DFT results

| Formula | Symmetry | Functional | Result |
|---|---|---|---|
| CaPuTe$_{2}$ | P-3m1 | r²SCAN+rVV10 | formation energy relative to the convex hull 0.0 meV atom⁻¹; atomisation energy per atom 4.42 eV atom⁻¹; Fermi-level density of states 0.32 per eV per atom; bare Sommerfeld coefficient 3.04 mJ/(mol K²); volumetric mass density 7.06 g/cm³; formation energy per atom including spin-orbit coupling -1.636 eV atom⁻¹ |
| Ba$_{2}$PdIr$_{3}$O$_{12}$ | R-3m | r2SCAN | formation energy relative to the convex hull 35 meV atom⁻¹; atomisation energy per atom 4.85 eV atom⁻¹; Fermi-level density of states 0.29 per eV per atom; bare Sommerfeld coefficient 12.2 mJ/(mol K²); volumetric mass density 7.79 g/cm³; formation energy per atom including spin-orbit coupling -1.335 eV atom⁻¹ |
| La$_{5}$Cu$_{2}$Ge | I4/mcm | r2SCAN | formation energy relative to the convex hull 45 meV atom⁻¹; atomisation energy per atom 4.24 eV atom⁻¹; Fermi-level density of states 0.99 per eV per atom; bare Sommerfeld coefficient 18.56 mJ/(mol K²); volumetric mass density 6.70 g/cm³ |
| Sc$_{4}$MgRhCu$_{2}$ | R-3m | r2SCAN | formation energy relative to the convex hull 37 meV atom⁻¹; atomisation energy per atom 4.26 eV atom⁻¹; Fermi-level density of states 0.72 per eV per atom; bare Sommerfeld coefficient 13.68 mJ/(mol K²); volumetric mass density 4.94 g/cm³ |
| La2Ir3Ge5 | Ibam | r2SCAN | formation energy relative to the convex hull 0.0 meV atom⁻¹; atomisation energy per atom 5.70 eV atom⁻¹; Fermi-level density of states 0.36 per eV per atom; bare Sommerfeld coefficient 8.6 mJ/(mol K²); volumetric mass density 10.67 g/cm³; formation energy per atom including spin-orbit coupling -0.824 eV atom⁻¹ |
| ScMn$_{2}$Si$_{2}$ | Pbcm | r2SCAN | formation energy relative to the convex hull 50 meV atom⁻¹; atomisation energy per atom 4.49 eV atom⁻¹; Fermi-level density of states 0.48 per eV per atom; bare Sommerfeld coefficient 5.60 mJ/(mol K²); volumetric mass density 4.88 g/cm³ |
| TiCo$_{6}$Zn$_{5}$ | P2/m | r2SCAN | formation energy relative to the convex hull 100 meV atom⁻¹; atomisation energy per atom 3.39 eV atom⁻¹; Fermi-level density of states 0.44 per eV per atom; bare Sommerfeld coefficient 12.5 mJ/(mol K²); volumetric mass density 8.29 g/cm³ |
| CaAg4Sn12 | Im-3 | r2SCAN | formation energy relative to the convex hull 153 meV atom⁻¹; atomisation energy per atom 3.05 eV atom⁻¹; Fermi-level density of states 0.42 per eV per atom; bare Sommerfeld coefficient 16.8 mJ/(mol K²); volumetric mass density 6.96 g/cm³; formation energy per atom including spin-orbit coupling 0.053 eV atom⁻¹ |
| MgPd$_{2}$ | C2/m | r2SCAN | formation energy relative to the convex hull 14 meV atom⁻¹; atomisation energy per atom 3.88 eV atom⁻¹; Fermi-level density of states 0.31 per eV per atom; bare Sommerfeld coefficient 2.19 mJ/(mol K²); volumetric mass density 8.54 g/cm³ |
| Fe$_{2}$Ni$_{8}$Rh | C2/m | r2SCAN | formation energy relative to the convex hull 29 meV atom⁻¹; atomisation energy per atom 4.80 eV atom⁻¹; Fermi-level density of states 0.86 per eV per atom; bare Sommerfeld coefficient 22.4 mJ/(mol K²); volumetric mass density 9.28 g/cm³ |
| Fe3Rh4Si | I4/mmm | r2SCAN | formation energy relative to the convex hull 19 meV atom⁻¹; atomisation energy per atom 5.46 eV atom⁻¹; Fermi-level density of states 0.48 per eV per atom; bare Sommerfeld coefficient 9.04 mJ/(mol K²); volumetric mass density 9.58 g/cm³ |
| AgCu3F9 | P21/m | r2SCAN | formation energy relative to the convex hull 9 meV atom⁻¹; atomisation energy per atom 3.39 eV atom⁻¹; Fermi-level density of states 0.17 per eV per atom; bare Sommerfeld coefficient 5.3 mJ/(mol K²); volumetric mass density 4.99 g/cm³ |
| BaRhAl$_{4}$ | Pmma | r2SCAN | formation energy relative to the convex hull 14 meV atom⁻¹; atomisation energy per atom 4.23 eV atom⁻¹; Fermi-level density of states 0.32 per eV per atom; bare Sommerfeld coefficient 4.62 mJ/(mol K²); volumetric mass density 4.46 g/cm³ |
| Ho$_{5}$Ni$_{2}$In$_{4}$ | Pbam | r2SCAN | formation energy relative to the convex hull 1 meV atom⁻¹; Fermi-level density of states 0.60 per eV per atom; bare Sommerfeld coefficient 15.6 mJ/(mol K²); volumetric mass density 9.30 g/cm³ |
| ordered W$_{0.5}$Mo$_{0.5}$Mn$_{2}$ | F-43m | r2SCAN | formation energy relative to the convex hull 144 meV atom⁻¹; atomisation energy per atom 4.28 eV atom⁻¹; Fermi-level density of states 0.65 per eV per atom; bare Sommerfeld coefficient 4.56 mJ/(mol K²); volumetric mass density 10.21 g/cm³; formation energy per atom including spin-orbit coupling 0.146 eV atom⁻¹ |
| ScPd4In3 | I4/mmm | r2SCAN | formation energy relative to the convex hull 0.0 meV atom⁻¹; atomisation energy per atom 4.18 eV atom⁻¹; Fermi-level density of states 0.33 per eV per atom; bare Sommerfeld coefficient 6.24 mJ/(mol K²); volumetric mass density 9.71 g/cm³ |
| Hf2PdAl3 | P63/mmc | r2SCAN | formation energy relative to the convex hull 0.0 meV atom⁻¹; atomisation energy per atom 5.28 eV atom⁻¹; Fermi-level density of states 0.59 per eV per atom; bare Sommerfeld coefficient 8.40 mJ/(mol K²); volumetric mass density 8.93 g/cm³; formation energy per atom including spin-orbit coupling -0.684 eV atom⁻¹ |
| YCu$_{5}$Ga$_{2}$ | Immm | r2SCAN | formation energy relative to the convex hull 94 meV atom⁻¹; atomisation energy per atom 3.88 eV atom⁻¹; Fermi-level density of states 0.38 per eV per atom; bare Sommerfeld coefficient 7.28 mJ/(mol K²); volumetric mass density 7.49 g/cm³ |
| AuGaAl | F-43m | r2SCAN | formation energy relative to the convex hull 3 meV atom⁻¹; atomisation energy per atom 3.64 eV atom⁻¹; Fermi-level density of states 0.28 per eV per atom; bare Sommerfeld coefficient 1.98 mJ/(mol K²); volumetric mass density 8.90 g/cm³; formation energy per atom including spin-orbit coupling -0.391 eV atom⁻¹ |
| YV$_{2}$Ga$_{4}$ | I4/mmm | r2SCAN | formation energy relative to the convex hull 0.0 meV atom⁻¹; atomisation energy per atom 4.06 eV atom⁻¹; Fermi-level density of states 0.51 per eV per atom; bare Sommerfeld coefficient 8.40 mJ/(mol K²); volumetric mass density 6.72 g/cm³ |
| Sr$_{3}$ZnAl | Cmcm | r²SCAN+rVV10 | formation energy relative to the convex hull 46 meV atom⁻¹; atomisation energy per atom 2.38 eV atom⁻¹; Fermi-level density of states 0.62 per eV per atom; bare Sommerfeld coefficient 7.35 mJ/(mol K²); volumetric mass density 3.41 g/cm³ |
| Cd$_{2}$InBi$_{5}$ | Cm | r²SCAN+rVV10 | formation energy relative to the convex hull 105 meV atom⁻¹; atomisation energy per atom 2.16 eV atom⁻¹; Fermi-level density of states 0.40 per eV per atom; bare Sommerfeld coefficient 7.52 mJ/(mol K²); volumetric mass density 9.72 g/cm³; formation energy per atom including spin-orbit coupling 0.098 eV atom⁻¹ |
| UCo$_{3}$ | R-3m | r2SCAN | formation energy relative to the convex hull 10 meV atom⁻¹; atomisation energy per atom 4.98 eV atom⁻¹; Fermi-level density of states 1.06 per eV per atom; bare Sommerfeld coefficient 9.96 mJ/(mol K²); volumetric mass density 12.47 g/cm³; formation energy per atom including spin-orbit coupling -0.097 eV atom⁻¹ |
| Ca$_{2}$Rh$_{3}$Ir$_{3}$B$_{4}$ | P2/m | r2SCAN | formation energy relative to the convex hull 11 meV atom⁻¹; atomisation energy per atom 6.23 eV atom⁻¹; Fermi-level density of states 0.17 per eV per atom; bare Sommerfeld coefficient 4.8 mJ/(mol K²); volumetric mass density 10.63 g/cm³; formation energy per atom including spin-orbit coupling -0.663 eV atom⁻¹ |